Simulation summary

According to r2SCAN meta-GGA, NiSnAs in Pmn21 has a colour CIELAB (L*) of 82, a colour CIELAB (a*) of 1, a colour CIELAB (b*) of 1 and a colour CIELAB (C*) of 2.
At the r2SCAN meta-GGA level, the (101) LaAu2GaSn surface in P4/nmm (terminated by AuGa over Au) shows a work function of 4.50 eV.
At the r2SCAN+rVV10 level, RbNa2Sn2Cl7 in Imm2 shows an electron effective mass of 0.83 electron masses.
According to r2SCAN meta-GGA, Ti3AlC2 in P63/mmc (at 300 K) (remark: metallic, and in good metals electrons carry most of the heat; the lattice part leaves out scattering by electrons, so may be too high) has an electronic thermal conductivity by Wiedemann Franz at 300 K of 43 W/(m K), a lattice thermal conductivity (a) of 42 W/(m K), a lattice thermal conductivity (b) of 42 W/(m K) and a lattice thermal conductivity (c) of 18 W/(m K). Experimentally, it has a thermal conductivity of 40 W/(m K) (hexagonal MAX phase, ceramic, 298 K) and a thermal conductivity of 14.6 W/(m K) (ceramic, along c).
At the r2SCAN+rVV10 level, TaCO4 in Cmmm shows a density of 4.70 g/cm³, an energy above competing phases of 84 meV/atom and a cohesive energy of 6.84 eV/atom.
According to HSE06 hybrid DFT, Li2C2O4·10H2O in P-1 has a computed least direct gap of 5.35 eV.
At the r2SCAN meta-GGA level, a neutral Al vacancy in Pb2AlTaO6 in R-3 (40-atom cell, from the pure elements) shows a formation energy of 12.35 eV.
At the r2SCAN meta-GGA level, RbAlTiO4 in Pna21 shows a mean Bader basin volume (Rb) of 27.9 Å³, a mean Bader basin volume (Al) of 3.6 Å³, a mean Bader basin volume (Ti) of 8.4 Å³ and a mean Bader basin volume (O) of 19.4 Å³.
At the r2SCAN+rVV10 level, CsInCl2F2 in P4/mmm shows an energy above hull of 29 meV/atom, a cohesive energy of 3.70 eV/atom and a density of 3.94 g/cm³.
At the r2SCAN meta-GGA level, the (001) Mg4ZnO5 surface in I4/m shows a surface energy of 1.04 J/m².
According to r2SCAN meta-GGA, the (0001) surface of Fe5Ge in P-3m1 has a work function of 4.59 eV.
According to r2SCAN with HSE06 band edges, a vacancy on the S sublattice in epsilon-indium(III) sulfide (defect formation energy minimized over growth conditions) has a formation energy with Fermi level at valence band top (charge +2) of -1.77 eV, a formation energy with Fermi level at valence band top (charge +1) of -0.40 eV and a formation energy with Fermi level at valence band top (charge 0) of 0.99 eV.